Simulation summary

When InBr3 (C2/m) (300 K) is calculated with r²SCAN+rVV10, the intragrain lattice thermal conductivity along a for a grain size of 100 nm is 1.6 W m⁻¹ K⁻¹, the lattice thermal conductivity κL of an individual 100 nm crystallite along the b axis is 1.5 W m⁻¹ K⁻¹ and the single-grain lattice thermal conductivity κl (c axis, 100 nm grain) is 0.58 W m⁻¹ K⁻¹. We ran r²SCAN+rVV10 on LiTl3U3S8 (R-3m) and found that its me* (DOS) is 6.6 mₑ, its Nc at 300 K is 4.2e+20 cm^-3, its energy difference from the first conduction band to the next with the same spin is 0.03 eV, its mh is 5.4 mₑ, its effective hole mass for density of states calculations is 6.9 mₑ and its VB effective density of states at 300 K is 4.5e+20 cm^-3. We ran HSE on interstitial N in orthorhombic ZnSiN2 (Pna21) (remark: further charges may be stable) and found that its acceptor ionization energy (0/−) is 2.84 eV and its (0/−) level's depth below the conduction band minimum is 2.00 eV. We ran r²SCAN on CuInSnS4 thiospinel (Imma) and found that its electron Fröhlich parameter αe is 0.427, its polaronic binding energy of a conduction electron is 14 meV, its e⁻ polaron eff. mass is 0.29 mₑ and its effective longitudinal optical phonon frequency is 33 meV. We ran r²SCAN+rVV10 with HSE06 band edges on P on S's site in 2H-SnS2 (P-3m1) (in the growth that favours it most) (remark: further charges may be stable) and found that its formation energy at the VBM for charge state +3 is -2.08 eV, its formation energy at the VBM for charge state +2 is -0.50 eV, its formation energy at the VBM for charge state +1 is 0.55 eV, its formation energy at the VBM for charge state 0 is 1.86 eV and its formation energy at the VBM for charge state -1 is 3.04 eV. When cubic CaS (100) on tetragonal SrWO4 (001) is calculated with r²SCAN+rVV10, the work per unit area to separate the interface into two free surfaces is 0.88 J/m², the shortest interatomic distance across the interface is 2.38 Å and the interfacial dipole is 0.05 eV. When Nb6MnTl (Pm-3) is calculated with PET-OMat-S (machine-learned potential), the formation energy per atom is 0.16 eV atom⁻¹. When Tm2Sn2O7 (Fd-3m) is calculated with r²SCAN, the B/G ratio is 1.81, the compressional wave velocity is 6.34 km/s, the S-wave velocity VS is 3.57 km/s, the average sound speed v_avg is 3.98 km/s, the Debye temperature (ΘD) is 511 K and the κph,min is 1.4 W m⁻¹ K⁻¹. When Ni-MOF-74 (C8H2Ni2O6) is calculated with r²SCAN+rVV10, the zz component of the Ni electric-field-gradient tensor in its principal axis system is 11.1 ×10²¹ V/m², the (Vxx − Vyy)/Vzz at the Ni site is 0.12, the magnitude of e²qQ/h at the Ni site is 43.6 MHz, the maximum nickel nuclear quadrupole resonance (NQR) frequency is 21.8 MHz, the zz component of the H electric-field-gradient tensor in its principal axis system is 2.88 ×10²¹ V/m² and the (Vxx − Vyy)/Vzz at the H site is 0.06. We ran r²SCAN on Pb3O4 (P42/mbc) and found that its hole eff. mass (ab plane) is 1.8 mₑ and its effective hole mass along the crystallographic c axis is 1.5 mₑ. When LiIr3 (Imm2) is calculated with r²SCAN, the unscreened Drude plasma energy is 6.23 eV, the minimum unscreened plasma energy over polarizations is 4.78 eV, the LSPR quality factor −ε′/ε″ (λ = 633 nm) is 0.14, the solar absorptance αs (opaque) is 31 %, the daylight transmittance of a 10 nm film is 11 % and the width of the hyperbolic frequency range is 0.00 eV. When Na3Ga3Sb4O12 (I-43d) is calculated with r²SCAN, the crystallographic density Dx is 3.91 g/cm³, the formation energy with respect to competing phases is 34 meV per atom and the E_coh per atom is 4.29 eV atom⁻¹. We ran r²SCAN on NaP4N7 (C2/c) and found that its C44 is 102 GPa, its C55 is 53.4 GPa, its C66 is 77.7 GPa, its C15 is 4.2 GPa, its C25 is -21.5 GPa and its C35 is -17.4 GPa. When C on N's site next to C on N's site in h-BN (P63/mmc) is calculated with r²SCAN, the binding energy Eb ((C_N-C_N)⁺ formed from C_N⁰ + C_N⁺, energy cost of separating the pair) is 0.07 eV, the binding energy Eb ((C_N-C_N)⁰ formed from C_N⁰ + C_N⁰, energy cost of separating the pair) is -0.16 eV, the binding energy Eb ((C_N-C_N)⁻ formed from C_N⁻ + C_N⁰, energy cost of separating the pair) is 0.18 eV and the binding energy Eb ((C_N-C_N)²⁻ formed from C_N⁻ + C_N⁻, energy cost of separating the pair) is -1.21 eV. When CaSc3Se4 (Cmmm) is calculated with r²SCAN, the ε′(633 nm) is -1.1 and the imaginary part of the dielectric function at 633 nm is 1.8. When Pb2AuBr6 (P2_1/c) is calculated with r²SCAN+rVV10, the Bader partial charge averaged over Pb sites is 1.23 e, the Bader partial charge averaged over Au sites is 0.46 e and the Bader partial charge averaged over Br sites is -0.49 e. When PdSn4 (P4/nbm) is calculated with r²SCAN, the Bader partial charge averaged over Pd sites is -0.79 e and the Bader partial charge averaged over Sn sites is 0.20 e. We ran r²SCAN on TiFePt2(101) surface (I4/mmm) (outermost layer half a layer of Ti, subsurface Pt) and found that its isotropic part of the surface stress tensor (positive for tension) is 2.3 N/m. We ran r²SCAN+rVV10 on SrPb2I6 (C2/m) and found that its effective hole mass for density of states calculations is 3.4 mₑ, its VB effective density of states at 300 K is 1.6e+20 cm^-3 and its energy spacing of the two uppermost valence bands is 0.01 eV. When CuInHfTe3 (Pnma) is calculated with r²SCAN+rVV10, the formation energy per atom is -0.56 eV atom⁻¹. When K4Ti2ZnAs4 (P-42m) is calculated with r²SCAN (remark: the magnetic order is undecided), the site magnetic moment (max.) is 0.89 μB, the magnetization is 0.08 T and the energy of the lowest non-ferromagnetic order relative to the ferromagnetic state is 0.0 meV per magnetic atom. We ran r²SCAN+rVV10 on Ba6BiS2I3 (C2/m) and found that its theoretical bandgap energy is 0.00 eV. When rocksalt ZrN (Fm-3m) is calculated with BEEF-vdW, the formation energy per atom is -1.66 eV atom⁻¹. As measured, it has a formation enthalpy of -87 kcal/mol (298 K). When AgAuCl4(112) surface (C2/c) (outermost layer Cl, subsurface Cl) is calculated with r²SCAN+rVV10, the isotropic part of the surface stress tensor (positive for tension) is 0.3 N/m.